Computed values

* Cu2InGaS4 (I-42m): DFT (r2SCAN) mean Bader charge (Cu) 0.52 e, mean Bader charge (In) 1.33 e, mean Bader charge (Ga) 1.29 e, mean Bader charge (S) -0.92 e
* trigonal TlGeVCl₆ (P312): r2SCAN+U+rVV10 magnetisation 0.092 T
* P-3m1 Sb2Te(0001) on Fm-3m Li2O(111): r2SCAN+rVV10 with HSE06 band edges (remark: this method failed a lab check: a barrier's change between two metals on one substrate) electron barrier 5.41 eV, hole barrier 1.26 eV
* β-CdP2 (P43212), at 600 K: DFT (r2SCAN) lattice thermal conductivity (a) 4.1 W/(m K), lattice thermal conductivity (b) 4.1 W/(m K), lattice thermal conductivity (c) 3.4 W/(m K)